Simulation summary

YPtAg (Cmcm)
functional: DFT-HSE06
conventional cell volume: 246.4 Å³
number of atoms in the cell: 12

AlNbO4 (P-421m)
functional: DFT-PBEsol
conventional cell volume: 126.5 Å³
number of formula units Z: 2
volume per atom: 10.54 Å³

LiFe3F7 (C2/c)
functional: PBE+U
conventional cell volume (Z = 4): 550.9 Å³

Ba2InIrO6 (Fm-3m)
functional: DFT-r2SCAN
conventional cell volume (40 atoms): 556.8 Å³
volume per atom: 13.92 Å³

LaNiI (P-3m1)
functional: r²SCAN+rVV10
conventional cell volume (6 atoms): 176.1 Å³
volume per atom: 29.35 Å³

MnICl (Pmmn)
functional: r²SCAN+rVV10
conventional cell volume: 178.3 Å³
number of formula units Z: 2

Ag2RhSiSe5 (P21/m)
functional: HSE06+D3
conventional cell volume (Z = 4): 797.8 Å³

LiF (Fm-3m)
functional: PET-MAD-S 1.6 (machine-learned potential)
conventional cell volume: 64.25 Å³
number of atoms in the cell: 8

AcAgOSe (P4/nmm)
functional: DFT-PBEsol
conventional cell volume: 163.1 Å³
number of atoms in the cell: 8
volume per atom: 20.39 Å³

LaCu2 (P6/mmm)
functional: vdW-DF3-opt2
conventional cell volume: 61.14 Å³
number of formula units Z: 1

GdScCu4 (Pmna)
functional: SevenNet-l3i5 (machine-learned potential)
conventional cell volume (24 atoms): 406.7 Å³

AgHgN (P-6m2)
functional: DFT-PBEsol
conventional cell volume (Z = 1): 55.26 Å³
volume per atom: 18.42 Å³

Fr2YInI6 (Fm-3m)
functional: DFT-PBEsol
conventional cell volume: 1930 Å³
number of formula units Z: 4

CoNiSn4 (R-3m)
functional: DFT-HSE06
conventional cell volume (hexagonal axes): 348.4 Å³
number of formula units Z: 3

CsTi3GaSb4 (P6/mmm)
functional: r²SCAN+rVV10
conventional cell volume (Z = 1): 254.5 Å³

ZrZn3 (I4/mmm)
functional: PET-MAD-S 1.6 (machine-learned potential)
conventional cell volume: 261.8 Å³
number of atoms in the cell: 16

TiSiN2O (Cc)
functional: DFT-PBEsol
conventional cell volume (Z = 4): 281.8 Å³

C10H14CdN8O2 (P-1)
functional: r²SCAN+rVV10
conventional cell volume (Z = 1): 350.3 Å³
volume per atom: 10.01 Å³

Ac2Si2S7 (P21/c)
functional: DFT-r2SCAN
conventional cell volume: 1065 Å³
number of atoms in the cell: 44

PtCu3 (Fmmm)
functional: rev-vdW-DF2
conventional cell volume: 203.8 Å³
number of atoms in the cell: 16

SrMgCu2Zn2 (P-3m1)
functional: r²SCAN+rVV10
conventional cell volume: 114.4 Å³
number of atoms in the cell: 6

TaIrSi (Pnma)
functional: DFT-r2SCAN
conventional cell volume: 176.0 Å³
number of atoms in the cell: 12

CaInNH2 (P-6m2)
functional: rev-vdW-DF2
conventional cell volume (5 atoms): 101.6 Å³
volume per atom: 20.32 Å³

Cs3Na3O2Br2 (Fmmm)
functional: DFT-PBE
conventional cell volume: 1216 Å³
number of formula units Z: 4
volume per atom: 30.41 Å³